With hybrid DFT (HSE06), we obtain for tetragonal HgZnSe₂ (mercury zinc selenide) (P4̄m2) (Pm configuration, 67% heteroatomic pairs) an energy relative to the R3m ordering of -13.62 meV/atom.